Calculated properties

| formula | space group | theory | remark | ΔE_f [eV/atom] |
|---|---|---|---|---|
| AlNSeBr3 | P21/c, No. 14 | r²SCAN+rVV10 | - | -0.7 |
| ordered Sn0.25Ge0.75O | Pm, No. 6 | r²SCAN+rVV10 | - | -1.2 |
| Ba3CaTe2S3 | P63/m, No. 176 | r²SCAN+rVV10 | - | -2.1 |
| Sr2CdNpO6 | P21/c, No. 14 | DFT-r2SCAN | - | -2.9 |
| RbLiWO4 | P63, No. 173 | TM | - | -2.2 |
| ordered Hf1.5Zr0.5N | C2/m, No. 12 | DFT-r2SCAN | - | -1.4 |
| NaHg2InS4 | Cm, No. 8 | vdW-DF3-opt2 | doubtful: it includes the strain energy of another functional's geometry | -0.5 |
| Zr6SiAs2 | P-62m, No. 189 | DFT (LDA) | doubtful: it includes the strain energy of another functional's geometry | -1.0 |